r2SCAN meta-GGA gives monoclinic CaSbO₂I (P2₁/m) a unit cell volume (10 atoms) of 222.3 Å³ and a volume per atom of 22.23 Å³.